Calculations on lanthanum aluminum oxide (LaAlO₃) (space group I4/mcm, No. 140) with SevenNet-0+D3(BJ) (machine-learned potential) yield a volume of the conventional unit cell of 217.6 Å³ and a number of formula units Z of 4.
Calculations on Fe₂PtPd (space group Pmmm, No. 47) with SevenNet-l3i5 (machine-learned potential) yield a volume of the conventional unit cell of 56.95 Å³ and a number of formula units Z of 1.
Calculations on ScRu2Co (space group P4/mmm) with DFT-LDA yield a volume of the conventional unit cell of 53.32 Å³, a number of atoms in the cell of 4 and a volume per atom of 13.33 Å³.
Calculations on RbKZn₂F₆ (space group Fm-3m, No. 225) with PET-MAD-S 1.6 (machine-learned potential) yield a volume of the conventional unit cell of 541.1 Å³ and a number of formula units Z of 4.
With DFT-LDA, we obtain for rhombohedral Sb (space group R-3m) a volume of the conventional unit cell (hexagonal axes, 6 atoms) of 173.3 Å³.
With HSE06 hybrid DFT, we obtain for Pb2Hg2S3Te (space group R3m) a volume of the conventional unit cell (hexagonal axes) of 782.3 Å³ and a number of atoms in the cell of 24.
With DFT (PBE), we obtain for AuPb2 (space group I4/mcm) a volume of the conventional unit cell of 322.9 Å³ and a number of formula units Z of 4.
With PET-OMAD-S+D3(BJ) (machine-learned potential), we obtain for ScIn₂GaN₄ (space group P3m1, No. 156) a volume of the conventional unit cell of 110.9 Å³ and a number of formula units Z of 1.
Calculations on titanium(IV) sulfide (TiS₂) (space group P6₃/mmc, No. 194) with GFN1-xTB (tight binding) (remark: doubtful: it relaxed to a cell whose proportions differ from the given one's by over 8%) yield a volume of the conventional unit cell of 102.4 Å³ and a number of formula units Z of 2.
With r2SCAN meta-GGA, we obtain for FeMoCo₁₆ (space group C2/m, No. 12) (remark: doubtful) a volume of the conventional unit cell of 400.6 Å³ and a number of formula units Z of 2.
With r2SCAN+rVV10, we obtain for Zr₂MoPd (space group Fm-3m, No. 225) a volume of the conventional unit cell of 290.4 Å³, a number of atoms in the cell of 16 and a volume per atom of 18.15 Å³.
Calculations on zinc-blende cadmium(II) selenide with bond-order (force field) yield a volume of the conventional unit cell (Z = 4) of 220.7 Å³ and a volume per atom of 27.59 Å³.